First-principles data

| formula | space group | system | functional | chlorine vacancy migration energy for three-dimensional diffusion [eV] |
|---|---|---|---|---|
| Cd2SCl2 | I-42d | ion: Cl, by: vacancy, directions: 3 | r2SCAN (on a learned potential's structures, which DFT didn't relax again where its forces were small, with any size correction from that potential's own relaxations) | 0.42 |